DFT results

With r²SCAN+rVV10, we obtain for BiAlSe (P2_1/m, No. 11) a Bi phonon band center of 77 cm-1, an Al phonon band center of 276 cm-1 and a Se phonon band center of 139 cm-1.

Calculations on TiSiS (P4/nmm) with DFT-r2SCAN yield a CIELAB lightness of 74, a colour parameter a* of 1, a b* (CIELAB color) of 1 and a chroma C* of 2.

Calculations on inverse spinel NiMn2O4 (Imma, No. 74) (at 600 K) with r²SCAN+U yield a third- to second-order force ratio F_3/F_2 in percent at classical thermal displacements of 23, a four-phonon percentage of the total scattering rate of heat-carrying phonons of 7 and a percent of lattice heat conduction due to interband phonon tunneling of 6.

Calculations on Ni2Pt9Au (P4/mmm, No. 123) with DFT-r2SCAN yield a DOS at the Fermi level of 1.21 per eV per atom.

Calculations on N on O's site in MgMoTeO6 (P21212) (site 4c at 0.23 0.17 0.21) with r²SCAN+rVV10 with HSE06 band edges (remark: further charges may be stable) yield an emission FWHM at room temperature for electron capture in charge state 0 of 0.59 eV.

With DFT-HSE06, we obtain for Li on Sr's site in Sr2Sc2(B2O5)(BO3)2 (P-1) (remark: further charges may be stable) a (-1/0) thermodynamic transition level above the valence band edge of 0.87 eV and a (-1/0) thermodynamic transition level below the conduction band edge of 5.59 eV.

With r²SCAN+rVV10, we obtain for Na3LaNd2Se6 (C2/m) an effective mass of holes along c* of 0.65 mₑ, an effective mass of holes in the a direction of 2.0 mₑ and a m*_h,b of 2.0 mₑ.

With optB88-vdW, we obtain for grossite CaAl4O7 a formation energy of -3.35 eV atom⁻¹. As measured, it has a formation enthalpy of -950.7 kcal/mol (298 K).

Calculations on Al2CTe (I-42d, No. 122) with DFT-r2SCAN yield a shear modulus μ of 60 GPa and an elastic modulus (E) of 148 GPa.

Calculations on Sr2Ir3ZnGa4 (P-4m2, No. 115) with DFT-r2SCAN yield a Fermi-level DOS projected onto Sr 4d orbitals (per eV per Sr atom) of 0.33, a Fermi-level DOS projected onto Ir 5d orbitals (per eV per Ir atom) of 0.53, a Fermi-level DOS projected onto Zn 3d orbitals (per eV per Zn atom) of 0.014, a Fermi-level DOS projected onto Ga 4s orbitals (per eV per Ga atom) of 0.072 and a Fermi-level DOS projected onto Ga 4p orbitals (per eV per Ga atom) of 0.38.

With DFT-r2SCAN, we obtain for Fe3Ni2Pd (Cmmm, No. 65) an unscreened Drude ħω_p of 6.71 eV, a lowest bare plasma energy over all polarisations of 6.58 eV, a −Re(ε)/Im(ε) at a wavelength of 633 nm of 0.28, a solar absorptivity of the opaque material of 34 %, a visible transmittance T_vis at a film thickness of 10 nm of 19 % and a width of the hyperbolic frequency range of 0.00 eV.

With r²SCAN with HSE06 band edges, we obtain for germanium substituting for silicon in Ru2HfSi (Fm-3m, No. 225) (in the growth that favours it most) a formation energy ΔE_f with the Fermi level at the center of the bandgap of -0.06 eV.

With DFT-r2SCAN, we obtain for IrAuZn2 (I4/mmm, No. 139) an imaginary part of the interband dielectric function at 3 eV of 9.7 and an imaginary part of the interband dielectric function at 5 eV of 7.4.

With DFT-HSE06, we obtain for Al on Si's site next to B on Si's site in alpha-quartz SiO2 (P3221) (remark: the host may rearrange around Al_Si–B_Si(+1); shallow levels aren't counted) a highest stable charge state q_max of 1 e.

With DFT-r2SCAN, we obtain for Ag2ZnAl (Pmm2, No. 25) a C11 of 109 GPa, a C12 of 98.2 GPa, a C13 of 77.8 GPa, a C22 of 106 GPa, a C23 of 95.6 GPa and a C33 of 165 GPa.

Calculations on C14H15BrN2O (P2_1, No. 4) with r²SCAN+rVV10 yield a formation energy relative to the convex hull of 293 meV atom⁻¹, a cohesive energy E_c of 4.77 eV atom⁻¹ and a ρ_calc of 1.58 g cm⁻³.

With DFT-r2SCAN, we obtain for V2Co2Pt (P4/mbm, No. 127) (remark: metallic, and in good metals electrons carry most of the heat) a K/G of 2.02, a longitudinal sound velocity of 5.90 km/s, a transverse speed of sound of 3.22 km/s, an average sound speed v_avg of 3.59 km/s, a Debye temperature of 464 K and a lower limit of lattice thermal conductivity of 1.3 W/(m·K).

Calculations on In4Sb2Te9 (C2/m, No. 12) with r²SCAN+D3(BJ) yield an average DOS within approximately ±0.4 eV of the Fermi level of 0.234 states/eV per atom and an E_mix (ref. Sb2Te3 and In2Te3, both P-3m1) of -21.17 meV atom⁻¹.

With r²SCAN+rVV10 shifted to the HSE06 gap, we obtain for Pb2CdO2Cl2 (C2/m) a threshold energy for direct absorption of 1 per micrometer of 3.51 eV, a computed absorption edge offset above E_g of 0.17 eV, a threshold energy for direct absorption of 10 per micrometer of 4.52 eV, an absorption coefficient at 589 nm from direct transitions of 0.00 per μm and an ideal solar cell efficiency for a 0.5 μm thick absorber with direct absorption only of 1.1 %.

Calculations on BaY2Ni4Ga2 (C2/m, No. 12) with DFT-r2SCAN yield a 4s orbital population per Ga atom (occupied states) of 1.3, a Ga 4s-band center vs. E_F (occupied states) of -6.89 eV, a 4p orbital population per Ga atom (occupied states) of 2.7 and a Ga 4p-band center vs. E_F (occupied states) of -2.63 eV.

With DFT-PBEsol, we obtain for Pb4S3Te (C2/m) (+1.5% uniaxial strain along [100]) a strain energy per atom of 0.932 meV atom⁻¹ and a tension-positive uniaxial stress of 0.750 GPa.

Calculations on K2CdSnS4 (C2, No. 5) (+0.8% uniaxial strain along [010]) with DFT-r2SCAN yield a strain energy per atom of 0.046 meV atom⁻¹ and a tension-positive uniaxial stress of 0.065 GPa.

With r²SCAN+U, we obtain for YCu4Co3O12 (Im-3, No. 204) a magnitude of C_Q(O) of 6.41 MHz and a highest ν_NQR(O) of 1.85 MHz.

Calculations on Ge3S4Te2 (P3m1) with DFT (LDA) yield a softest optical mode frequency at q = 0 (negative if unstable) of 16.52 cm-1.